DFT results

r2SCAN+rVV10 gives vacancy-ordered double perovskite Cs2SnI6 a unit cell volume (Z = 4) of 1566 Å³ and a volume per atom of 43.51 Å³.

r2SCAN meta-GGA gives Be2 Cd2 Mg3 S8 Zn1 (P2) a unit cell volume of 328.5 Å³, a number of atoms in the cell of 16 and a volume per atom of 20.53 Å³.

optPBE-vdW gives Ba2 Tl1 Zn7 (P-4m2) a conventional cell volume of 242.7 Å³, a number of formula units Z of 1 and a volume per atom of 24.27 Å³.

r2SCAN+rVV10 gives In1 O6 Sb1 Zr1 (P321) a cell volume V of 326.7 Å³ and a number of atoms in the cell of 27.

r2SCAN+U predicts that Co1 Cu2 O4 Si1 (Pmn2_1) has a volume of the conventional unit cell (Z = 2) of 177.6 Å³ and a volume per atom of 11.10 Å³.

HSE06 hybrid DFT gives Cu2BeO3 (I-4m2) a unit cell volume (12 atoms) of 112.7 Å³.

r2SCAN meta-GGA gives Al1 N2 Nb2 V1 (Imm2) a unit cell volume (12 atoms) of 150.3 Å³.

r2SCAN+rVV10 gives Ge1 Sc1 Te1 (P4/nmm) a cell volume of 131.7 Å³ and a number of formula units Z of 2.